compound & symmetry & theory & absorption of a small sphere in water (400 to 700 nm) [μm²/μm³] & absorption of a small sphere in water (700 to 1350 nm) [μm²/μm³] \\
\hline
La$_2$Au$_4$SnBi & No. 164 & r2SCAN & 16 & 6.0 \\